Calculated properties

Calculations on NbS2Br2 (C2/m, monoclinic) with HSE06+D3 yield a cell volume (Z = 4) of 459.0 Å³. Calculations on TiTaGe2Si2 (C2) with r²SCAN yield a cell volume (12 atoms) of 180.8 Å³ and a volume per atom of 15.06 Å³.